First-principles data

Compound  Symmetry  Theory  Result
copper aluminate spinel  -  LDA  cell volume V (56 atoms) 510.7 Å³
Cu2SiTe3  Cc  r2SCAN+rVV10  cell volume V 614.4 Å³; number of atoms in the cell 24